Bi2O2Se in No. 139 by PBEsol => volume of the unit cell 182.2 Å³, number of atoms in the cell 10, volume per atom 18.22 Å³